Computed values

According to r2SCAN+rVV10, NaInAl2Se4 in I422 has a unit cell volume of 385.6 Å³, a number of formula units Z of 2 and a volume per atom of 24.10 Å³.
At the hybrid DFT (HSE06) level, Ti2PtNiGe2 in R3m shows a unit cell volume (hexagonal axes) of 289.3 Å³, a number of atoms in the cell of 18 and a volume per atom of 16.07 Å³.
According to DFT (r2SCAN), K2NaTiOF5 in I4mm has a unit cell volume (Z = 2) of 285.4 Å³.
According to hybrid DFT (HSE06), CdCN2 in R-3m has a volume of the conventional unit cell (hexagonal axes, 12 atoms) of 161.1 Å³.